DFT results

(110) tetragonal Zr2As3Se surface [P4mm, #99] by PBEsol → surface formation energy 0.92 J m⁻²
Cd3BeS4 [P-43m] by r2SCAN → electron DOS mass mde 0.21 m0, Nc at 300 K 2.4e+18 per cm³, energy separation between the two lowest conduction bands 1.74 eV, mh* 1.3 m0, valence band DOS mass 4.8 m0, NV (300 K) 2.7e+20 per cm³
CaCuP2 [Cmcm] by r2SCAN → Vzz at the Ca nucleus 1.22 ×10²¹ V/m², ηQ(Ca) 0.03, unsigned quadrupole coupling constant (QCC) of Ca 1.20 MHz, highest nuclear quadrupole resonance frequency of calcium 0.258 MHz, Vzz at the Cu nucleus 2.22 ×10²¹ V/m², ηQ(Cu) 0.93
rhombohedral magnesium sulfide [R3m, #160], native sulfur interstitial (S(i)), at the allowed chemical potentials that minimize its formation energy by r2SCAN with HSE06 band edges → defect formation energy of the +4 charge state for EF at the valence band edge 1.06 eV, defect formation energy of the +3 charge state for EF at the valence band edge 0.60 eV, defect formation energy of the +2 charge state for EF at the valence band edge 0.12 eV, defect formation energy of the +1 charge state for EF at the valence band edge 0.58 eV, defect formation energy of the 0 charge state for EF at the valence band edge 1.46 eV, defect formation energy of the -1 charge state for EF at the valence band edge 5.16 eV
(110) tetragonal Al4Pd3Mn surface [P4/mmm, #123], 8.4 Å slab by PBEsol → total magnetic moment per atom 0.34 μB per atom
triclinic VRb2Te3 [P-1, #2] by HSE06 → calculated energy gap 1.53 eV
triclinic Ir6RuMn2 [P-1, #2] by r2SCAN → unsigned quadrupole coupling constant (QCC) of Ru 42.4 MHz, highest nuclear quadrupole resonance frequency of ruthenium 12.3 MHz
monoclinic Bi2AgPO6 [P2/m, #10] by LDA → atomic volume 13.8 Å³ per atom
film of rock-salt indium monotelluride (111) on trigonal tin diselenide (0001) by r2SCAN+rVV10 (remark: this method failed a lab check: work of separation) → work of interfacial separation 0.61 J m⁻²
monoclinic Cs4Sb2O5 [Cm, #8] by r2SCAN+rVV10 → calculated energy gap 3.07 eV
Mg2CdZn2Se5 [Imm2], electrons by HSE06 + spin-orbit coupling → Seebeck coefficient at 300 K and a carrier concentration of 1e+18 cm⁻³ -264 uV/K, Seebeck coefficient at 300 K and a carrier concentration of 1e+19 cm⁻³ -100 uV/K, Seebeck coefficient at 300 K and a carrier concentration of 1e+20 cm⁻³ -26 uV/K
orthorhombic Zn3AgSc2 [Pmm2, #25] by r2SCAN → reflectance at 450 nm 46 %, reflectance at 550 nm 50 %, reflectance at 633 nm 62 %, reflectance at 650 nm 64 %